1. Zn₂Au₄MgBa (R-3m): r2SCAN average QTAIM charge of Ba 1.31 e, average QTAIM charge of Mg 1.62 e, average QTAIM charge of Au -0.97 e, average QTAIM charge of Zn 0.46 e
2. gugiaite (BeCa₂Si₂O₇), at a temperature of 600 K: r2SCAN lattice thermal conductivity (κ_l) along [100] 2.6 W/m·K, LTC along the b-axis 2.6 W/m·K, κ_ph ∥ c 1.7 W/m·K
3. ZrTiCu (P4/mmm): SevenNet-l3i5 (machine-learned potential) frequency of the lowest Γ-point optical mode (negative values denote imaginary frequencies) 77.64 cm-1
4. Bi4O4Se3 (Amm2): HSE06+SOC intrinsic Seebeck coefficient at 900 K with DOS scattering 128 uV/K
5. SrZn2Al4 (Cmmm): r2SCAN magnitude of e²qQ/h at the Zn site 3.23 MHz, highest NQR transition frequency for Zn 0.909 MHz
6. Zr2NbPt9 (P4/mmm): r2SCAN unscreened plasma frequency 2.57 eV, square root of the mean-square Fermi velocity 3.00 ×10⁵ m/s, product of electrical resistivity ρ and carrier mean free path λ 24.8 ×10⁻¹⁶ Ω m², minimum plasma frequency 2.09 eV, maximum plasma energy ħω_p 2.78 eV, resistivity–mean free path product along the best axis 20.1 ×10⁻¹⁶ Ω m²
7. amorphous Hf53Lu47 oxide: r2SCAN (remark: a learned potential made the glass) static dielectric constant 17.015
8. (210)-oriented Mn₄NdSi₂ surface (P4₂/mnm): r2SCAN surface energy σ 1.6 J/m²
9. crystalline HfTiC₂–a-Al₂O₃ interface, with 4.5 interfacial O atoms per nm²: r2SCAN with HSE06 band edges (remark: a learned potential made the glass; doubtful) Schottky barrier to the valence band 4.589 eV
10. Ba6Zn7F26 (C2/m): r2SCAN nearest-neighbour Zn–F distance 1.94 Å, nearest-neighbour Ba–F distance 2.61 Å
11. LaOs2Si2 (I4/mmm): r2SCAN density of states at the Fermi level with spin-orbit coupling 0.45 per eV per atom, E_coh with spin-orbit coupling 6.49 eV atom⁻¹
12. β′-molybdenum trioxide (P2₁/c): r2SCAN+U four-phonon scattering fraction for heat-carrying modes at 300 K from the Boltzmann transport equation with r2SCAN+U 9.8 %
13. CH₅SeSBr₃ (P1): r2SCAN+rVV10 average Bader volume per C atom 10.9 Å³, average Bader volume per H atom 5.6 Å³, average Bader volume per Se atom 24.9 Å³, average Bader volume per S atom 22.8 Å³, average Bader volume per Br atom 35.6 Å³
14. Rb₆AsF₁₂ (R-3): r2SCAN Rb 4p orbital occupancy per atom 6.0, barycentre of the filled part of the Rb 4p band referenced to the Fermi energy -7.35 eV, As 4s orbital occupancy per atom 0.6, barycentre of the filled part of the As 4s band referenced to the Fermi energy -10.49 eV, As 4p orbital occupancy per atom 0.9, barycentre of the filled part of the As 4p band referenced to the Fermi energy -6.58 eV
15. stibioclaudetite (SbAsO₃) (P2₁/c), fluorine on the oxygen site (FO), 4e site (0.02, 0.59, 0.67): r2SCAN+rVV10 with HSE06 band edges (+/-) CTL above the VBM 2.83 eV, (+/-) CTL below the CBM 1.67 eV
16. Al₂NiRh, (110)-cut slab, approximately 12 Å thick, with Co on the outermost Al sites: HSE06 net magnetic moment μ 0.6 μB per atom
17. zincblende boron arsenide, Alᵢ migration, charge state +1: HSE06 (remark: In r2SCAN a form with the displaced host atom further from the guest, or the host further rearranged, lies up to 0.7 eV below the lowest compact form) 3D migration barrier 0.79 eV
18. ZnAg₂GeSe₄ (I-4), germanium-on-zinc antisite (GeZn), in the growth regime where the defect forms most readily: r2SCAN with HSE06 band edges (remark: further charges may be stable) midgap formation energy 0.75 eV
19. AuBiOSe (P2₁): r2SCAN elastic stiffness constant C46 -1.6 GPa
20. P-4m2 InGaP2(112) [zincblende (110)] on F-43m BeTe(110): r2SCAN+rVV10 with HSE06 band edges (remark: not checked against measurements) valence-band edge of InGaP₂ above that of BeTe -0.12 eV, conduction-band edge of InGaP₂ above that of BeTe -0.72 eV
21. Sn₃Ca₅ (I4/mcm): r2SCAN average QTAIM charge of Ca 1.33 e, average QTAIM charge of Sn -2.22 e
22. Cu₂SiSe₂S (Cmc2₁), p-type carriers: r2SCAN+SOC (remark: The undoped crystal's own electrons and holes change the coefficient by 10 μV/K or more up to 10¹⁸ per cm³ at 900 K, and the second set's often at heavier doping and lower temperature too. Those values hang on the gap, and on giving electrons and holes the same relaxation time. r2SCAN usually makes a gap too narrow. HSE06 gives these bands a gap of 1.87 eV) absolute Seebeck coefficient S(T = 300 K) at doping level N = 1e+18 cm⁻³ 517 uV/K, absolute Seebeck coefficient S(T = 300 K) at doping level N = 1e+19 cm⁻³ 321 uV/K, absolute Seebeck coefficient S(T = 300 K) at doping level N = 1e+20 cm⁻³ 145 uV/K, absolute Seebeck coefficient S(T = 300 K) at doping level N = 1e+21 cm⁻³ 51 uV/K
23. trigonal Te (P3121), Br on Te's site, in the growth that favours it most: r2SCAN+rVV10 with HSE06 band edges defect formation energy of the +1 charge state for E_F at the valence band edge 0.84 eV, defect formation energy of the 0 charge state for E_F at the valence band edge 1.29 eV, defect formation energy of the -1 charge state for E_F at the valence band edge 1.79 eV
24. RuPdO₄ (P2₁/c): r2SCAN bulk elastic modulus 222 GPa
25. Al₃Au₄La₂Ge (P-4m2): r2SCAN average Bader volume per La atom 22.4 Å³, average Bader volume per Au atom 29.6 Å³, average Bader volume per Al atom 9.1 Å³, average Bader volume per Ge atom 18.2 Å³
26. Zn₃Cd₂Se₃TeS (Cm), cell parameters taken from Mg₂Zn₃Se₃TeS: rev-vdW-DF2 theoretical E_g^dir 0.478 eV
27. Mo₁₅Sn₃Se₁₉ (P2₁/m): r2SCAN rigidity modulus 26 GPa, E-modulus 64 GPa
28. ZrNpLiSe₄ (Imma): r2SCAN+rVV10 saturation magnetic polarisation J_s 0.25 T, electron spin polarisation at ε_F 77 %
29. indium monoxide (I4/mmm): r2SCAN heat of formation -1.5 eV atom⁻¹
30. dysprosium(III) sulfide (Pnma), at a temperature of 600 K: r2SCAN median phonon mean free path for heat conduction 11 nm, median heat-carrier speed 2.3 km/s, median lifetime of heat-carrying phonons 5.0 ps
31. Ir₄MnZr₂Si₃ (P-4m2): r2SCAN density of states at the Fermi level with spin-orbit coupling 0.40 per eV per atom, E_coh with spin-orbit coupling 6.30 eV atom⁻¹
32. Hg₂TeS (I-42d): r2SCAN+rVV10 rigidity modulus 13.0 GPa, E-modulus 36.0 GPa, transverse contraction ratio 0.38, mass per unit volume 7.80 g/cm3, bulk modulus of elasticity 51.0 GPa, elastic anisotropy (universal index) 1.3